Q: What does r2SCAN+rVV10 give for trigonal Hf7Se12S2 in P-3, trigonal?
A: The ΔHf is -1.53 eV/atom.